Calculated properties

Formula & Space group & Case & Method & Result \\
\hline
trigonal ordered Hf$_{1.5}$Zr$_{0.5}$CSb & P3m1, No. 156 & - & r²SCAN & modulus of rigidity 61.8 GPa; tensile modulus 163 GPa; ν 0.32; calculated density 10.6 g/cm3; hydrostatic bulk modulus 150 GPa; universal anisotropy factor A$_U$ 1.9 \\
orthorhombic ordered Si$_{0.5}$Ge$_{0.5}$ & Imm2, No. 44 & neutral Si$_\text{Ge}$ center (next to 3 Ge and 1 Si), 32-atom cell, Si-rich & r²SCAN & energy of formation 0.03 eV \\
orthorhombic CaCuP$_3$ & P2$_1$2$_1$2$_1$, No. 19 & - & HSE06 & computed VBM–CBM gap 1.48 eV \\
tetragonal Mg$_3$Rh$_2$ & I4/mmm, No. 139 & - & r²SCAN & width of the energy range where the principal components of Re ε differ in sign 0.00 eV; average interband ε₂ between 800 and 2500 nm 24 \\